Calculated properties

Task: estimate the r2SCAN result for BiScO4 in No. 13.
Answer: cell volume 151.5 Å³, number of formula units Z 2 and volume per atom 12.62 Å³

Q: What does HSE06 give for InCuMg5 in No. 123?
A: The cell volume is 148.3 Å³ and the number of formula units Z is 1.

Task: estimate the HSEsol result for Pt2Fe in No. 12.
Answer: cell volume (Z = 2) 84.62 Å³ and volume per atom 14.10 Å³

Q: What does PBEsol give for Tl3In2I5 in C2/m?
A: The cell volume is 804.4 Å³ and the number of formula units Z is 2.

Q: What does SevenNet-0 (machine-learned potential) give for Ti2CaSr2O7 in No. 107?
A: The cell volume is 310.1 Å³ and the number of atoms in the cell is 24.

Task: estimate the PBEsol result for NiFe5Co4 in No. 10.
Answer: cell volume (10 atoms) 109.2 Å³

Task: estimate the EAM (force field) result for Zr4FeNi in P4/mmm.
Answer: cell volume 108.0 Å³ and number of formula units Z 1

Task: estimate the r²SCAN+rVV10 result for Sn2MgSb2 in No. 194.
Answer: cell volume (Z = 2) 283.7 Å³